DFT (PBEsol) gives AgAlNi (#107) (at the lattice parameters of NiCuAl) a mean density of states in a window of roughly ±0.2 eV centred on EF of 0.372 states/eV per atom, a mean carrier speed at the Fermi energy of 7.865 10⁵ m/s, an orientationally averaged unscreened plasma frequency of 7.449 eV, an ωp (basal plane) of 7.708 eV, an ωp ∥ c of 6.902 eV and an orientation-averaged ρλ product of 7.357 10⁻¹⁶ Ω m².
rev-vdW-DF2 gives a nanosheet of FeI2 (two stacked monolayers, same orientation, iodine above deeper-lying iodine) a mean density of states in a window of roughly ±0.2 eV centred on EF of 1.105 states/eV per atom, a spin polarization near the Fermi level of -96.82 % and a largest on-site spin moment of 3.361 Bohr magnetons.
r2SCAN meta-GGA predicts that delta′-Al3Li has a mean density of states in a window of roughly ±0.2 eV centred on EF of 0.294 states/eV per atom and a mean carrier speed at the Fermi energy of 12.59 10⁵ m/s.
GFN1-xTB (tight binding) gives CGe2Si (#115) (-2% [001] uniaxial strain) a mean density of states in a window of roughly ±0.2 eV centred on EF of 0.086 states/eV per atom, an elastic strain energy of 2.491 meV per atom and a σ_uniaxial (tensile > 0) of -2.216 GPa.
r2SCAN meta-GGA gives CMoTi (#160) (at the lattice parameters of TiTaC) a mean density of states in a window of roughly ±0.2 eV centred on EF of 0.672 states/eV per atom, a mean carrier speed at the Fermi energy of 2.529 10⁵ m/s, an orientationally averaged unscreened plasma frequency of 3.033 eV, an ωp (basal plane) of 2.904 eV, an ωp ∥ c of 3.276 eV and an orientation-averaged ρλ product of 15.49 10⁻¹⁶ Ω m².
DFT (PBE) gives TiCuCoAl (P4mm) a mean density of states in a window of roughly ±0.2 eV centred on EF of 0.753 states/eV per atom and a mean carrier speed at the Fermi energy of 2.842 10⁵ m/s.
r2SCAN meta-GGA predicts that N3Ta2W (#187) has a mean density of states in a window of roughly ±0.2 eV centred on EF of 0.354 states/eV per atom.
DFT (PBE) gives B2 AlPt a mean density of states in a window of roughly ±0.2 eV centred on EF of 0.341 states/eV per atom.
r2SCAN meta-GGA gives Pb2PF (R-3m) a mean density of states in a window of roughly ±0.2 eV centred on EF of 0.015 states/eV per atom.
AM05 predicts that Ga2LiPd (#225) (+1.6% (001) biaxial strain) has a mean density of states in a window of roughly ±0.2 eV centred on EF of 0.239 states/eV per atom, a mean carrier speed at the Fermi energy of 10.37 10⁵ m/s, an elastic strain energy of 1.433 meV per atom and an average of the two in-plane principal stresses (tension taken as positive) of 0.887 GPa.
DFT (PBEsol) gives fluorite-type LuH2 (Fm-3m) a mean density of states in a window of roughly ±0.2 eV centred on EF of 0.192 states/eV per atom, a mean carrier speed at the Fermi energy of 7.201 10⁵ m/s, an orientationally averaged unscreened plasma frequency of 5.135 eV and an orientation-averaged ρλ product of 13.73 10⁻¹⁶ Ω m².
DFT-LDA predicts that WC-type TeZr (remark: doubtful) has a mean density of states in a window of roughly ±0.2 eV centred on EF of 0.149 states/eV per atom.